DFT results

When the La-Zn compound LaZn (space group #221) is calculated with CHGNet 0.3.0 (machine-learned potential), the unit-cell volume is 53.04 Å³ and the number of formula units Z is 1. When B20 PtAl (space group #198) is calculated with r2SCAN0, the unit-cell volume is 114.1 Å³, the number of formula units Z is 4 and the volume per atom is 14.26 Å³. We ran r2SCAN on titanium niobium boride (TiNbB4) (space group #71) and found that its unit-cell volume is 106.6 Å³, its number of atoms in the cell is 12 and its volume per atom is 8.880 Å³. We ran r2SCAN+D3(BJ)-ATM on barium titanium niobium oxide (Ba2TiNbO6) (space group #225) and found that its unit-cell volume (Z = 4) is 527.5 Å³. We ran r2SCAN+U on Li4Fe5(PO4)6 (space group #2) and found that its unit-cell volume is 440.7 Å³ and its number of atoms in the cell is 39. We ran PBEsol on SnHfO3 (space group Pm-3m) and found that its unit-cell volume is 69.23 Å³ and its number of formula units Z is 1. When barium perchlorate (Ba(ClO4)2) (space group #12) is calculated with r2SCAN, the unit-cell volume (22 atoms) is 308.9 Å³ and the volume per atom is 14.04 Å³. We ran WC on zinc metasilicate (ZnSiO3) (space group #12) and found that its unit-cell volume is 190.1 Å³ and its number of formula units Z is 4. We ran HSE06+D3 on Bi2OSe2 (space group P4/nmm) and found that its unit-cell volume is 228.5 Å³ and its number of formula units Z is 2. When strontium manganese germanide (SrMnGe2) (space group #119) is calculated with r2SCAN, the unit-cell volume is 706.9 Å³ and the number of formula units Z is 8. We ran r2SCAN on LiRhPdGe (space group Pnma) and found that its unit-cell volume (Z = 4) is 209.1 Å³ and its volume per atom is 13.07 Å³. We ran optB86b-vdW on the Na-Li-La-Bi compound NaLi2LaBi2 (space group #164) and found that its unit-cell volume (6 atoms) is 154.4 Å³ and its volume per atom is 25.73 Å³.